First-principles data

When RbCu2Br3 in Cmcm is calculated with r²SCAN+rVV10, the volume is 27.1 Å³/atom.